Computed values

Within r2SCAN+D4, IrTeBr (space group P6<sub>3</sub>mc) is found to have a unit cell volume (Z = 2) of 156.1 Å³.